DFT results

At the MACE-MPA-0 (machine-learned potential) level, titanium ditelluride (No. 205) shows a unit-cell volume of 324.5 Å³ and a number of formula units Z of 4.
According to vdW-DF3-opt2, Li₄AgH₃ (lithium silver hydride) (No. 107) has a unit cell volume (16 atoms) of 163.5 Å³.
According to r²SCAN+rVV10, CoPd3 (Pm-3m) has a conventional cell volume of 55.84 Å³ and a number of formula units Z of 1.
At the r²SCAN+D3(BJ)-ATM level, Hf₃PtZn₂ intermetallic (No. 164) shows a unit cell volume (6 atoms) of 106.5 Å³.
According to r²SCAN, Ru₂Ir intermetallic (No. 8) has a conventional cell volume (Z = 4) of 164.6 Å³ and a volume per atom of 13.72 Å³.
At the SevenNet-0 (machine-learned potential) level, zinc-blende indium phosphide shows a volume of the conventional unit cell of 211.4 Å³, a number of atoms in the cell of 8 and a volume per atom of 26.43 Å³.
According to SCAN, pyrite-type osmium dioxide has a cell volume V (12 atoms) of 116.6 Å³.
At the r²SCAN level, copper iron sulfide (No. 2) shows a unit cell volume (16 atoms) of 292.6 Å³.
At the r²SCAN+U level, Y₃VO₆ (yttrium vanadium oxide) (No. 36) shows a volume of the conventional unit cell of 536.0 Å³ and a number of atoms in the cell of 40.
At the PBEsol level, TaW₆N₇ (tantalum tungsten nitride) (No. 148) shows a cell volume V (hexagonal axes) of 425.4 Å³, a number of formula units Z of 3 and a volume per atom of 10.13 Å³.
At the HSE06 level, Sc2ZrPd (P4/mmm) shows a cell volume V of 83.79 Å³, a number of formula units Z of 1 and a volume per atom of 20.95 Å³.
At the PBEsol level, GaAsSSe₃ (No. 1) shows a unit-cell volume (Z = 1) of 151.2 Å³.
According to r²SCAN, Ga₂Si₂O₇ (No. 227) has a cell volume V of 755.7 Å³ and a number of formula units Z of 8.
According to PET-MAD-S 1.6 (machine-learned potential), MoWAl₂N₄ (molybdenum tungsten aluminum nitride) (No. 156) has a cell volume of 176.8 Å³ and a number of atoms in the cell of 16.
According to r²SCAN, Ni₃SnTe₅ (nickel tin telluride) (No. 10) has a unit cell volume (Z = 2) of 404.6 Å³.
At the PBEsol level, indium bismuthide (No. 136) shows a conventional cell volume of 321.5 Å³, a number of atoms in the cell of 8 and a volume per atom of 40.18 Å³.
According to r²SCAN, Pr₁₀Si₆O₂₂CN₄ (No. 143) has a unit cell volume (Z = 1) of 587.8 Å³ and a volume per atom of 13.67 Å³.
At the Stillinger-Weber (force field) level, Zn₃CdSe₂Te₂ (No. 160) shows a conventional cell volume (hexagonal axes) of 640.3 Å³ and a number of formula units Z of 3.
According to PET-OMat-S (machine-learned potential), Co₂IrGeSi₂ (No. 99) has a volume of the unit cell of 75.15 Å³ and a number of atoms in the cell of 6.
At the r²SCAN level, LiAg3 (P63/mmc) shows a volume of the unit cell of 132.8 Å³, a number of atoms in the cell of 8 and a volume per atom of 16.60 Å³.
At the r²SCAN+rVV10 level, CaIn2Te4 (I-4) shows a volume of the conventional unit cell of 507.6 Å³ and a number of atoms in the cell of 14.
At the r²SCAN+rVV10 level, MgHg₂Se₂Te (No. 71) shows a unit cell volume of 288.7 Å³ and a number of formula units Z of 2.
At the r²SCAN+rVV10 level, Cs8In27Sb19 (R3) shows a volume of the conventional unit cell (hexagonal axes, Z = 3) of 5636 Å³ and a volume per atom of 34.79 Å³.
According to PBEsol, alpha-magnesium hydride has a conventional cell volume (6 atoms) of 60.27 Å³.